Simulation summary

Crystal	Space group	Case	Method	Remark	Result
La1.25Gd0.75Sn2O7	No. 227	randomly mixed alloy	r2SCAN	-	average nearest-neighbor distance d(Gd–O) 2.48 Å; average nearest-neighbor distance d(La–O) 2.55 Å
Cl6Ga2HgLi2	No. 2	-	r2SCAN+rVV10	-	magnitude of the Ga quadrupole coupling constant 43.9 MHz; highest Ga NQR frequency 22.6 MHz
AlFe3Ti2	No. 123	-	r2SCAN	-	calculated E_gap 0.00 eV
C12H6N2O2S2	No. 14	-	r2SCAN+rVV10	-	bulk modulus B0 17 GPa
Cd3STe2	No. 156	-	vdW-DF3-opt1	-	calculated electronic gap between occupied and empty levels 0.018 eV
AsGaNi	No. 129	-	PBEsol	-	ρ0 × λ (∥ c) 11.21 10⁻¹⁶ Ω m²
amorphous Sn0.9Mg0.1O1.9 on GaN	-	-	r2SCAN with hybrid band edges	a learned potential made the glass; this method failed a lab check: barrier for electrons	conduction band offset of Sn0.9Mg0.1O1.9 with respect to GaN -1.107 eV
Ca10O26P6	No. 147	-	r2SCAN	-	electric field gradient Vzz at P 0.52 ×10²¹ V/m²; P quadrupolar asymmetry parameter ηQ 0.49
ordered InAs0.5P0.5	No. 115	As interstitial	r2SCAN+rVV10 with HSE06 band edges	-	transition level ε(+1/0) measured from the VBM 0.73 eV; transition level ε(+1/0) measured down from the CBM 0.15 eV
CaK2O8S2	No. 166	-	r2SCAN	-	distance between the nearest sulfur and oxygen atoms 1.47 Å; distance between the nearest calcium and oxygen atoms 2.48 Å; distance between the nearest potassium and oxygen atoms 2.59 Å
Mg4MnSeTe4 (110)	No. 82	terminated by a half-occupied layer of Mg over Te	r2SCAN+rVV10	-	mean E_surf 0.64 J m⁻²; occupied surface-state energy referenced to the valence band top 0.44 eV; energy of the lowest unoccupied surface state below the CBM 0.26 eV; mean direction-averaged surface stress (tensile positive) 0.4 N/m
CrNO5Ta2	No. 1	-	r2SCAN+U	-	effective electron mass at 9° to the [1−10] direction 0.89 m_e; me* at 10° from the ab-plane normal 1.2 m_e; effective electron mass at 4° to the [110] direction 2.9 m_e
BiSe4Sr6	No. 63	-	r2SCAN+rVV10	-	net spin moment μS from a spin-orbit calculation 0.98 μB per formula unit
cubic Hf3N4	I-43d	Si on N's site, in equilibrium with the phases into which the crystal would decompose	r2SCAN with HSE06 band edges	-	charge-state +3 formation energy (EF at the VB maximum) 7.14 eV; charge-state +2 formation energy (EF at the VB maximum) 8.46 eV; charge-state +1 formation energy (EF at the VB maximum) 9.15 eV; charge-state 0 formation energy (EF at the VB maximum) 10.72 eV; charge-state -1 formation energy (EF at the VB maximum) 11.89 eV
Bi2Ge2Mg5	No. 64	-	r2SCAN	-	average volume per atom 22.8 Å3/atom
Cl2CsKO8	No. 166	holes	HSE06 with spin–orbit coupling	The holes are so heavy that they may hop rather than move in bands, which the calculation assumes	600 K Seebeck coefficient when doped to 1e+18 carriers per cubic centimeter 894 uV/K; 600 K Seebeck coefficient when doped to 1e+19 carriers per cubic centimeter 696 uV/K; 600 K Seebeck coefficient when doped to 1e+20 carriers per cubic centimeter 497 uV/K; 600 K Seebeck coefficient when doped to 1e+21 carriers per cubic centimeter 299 uV/K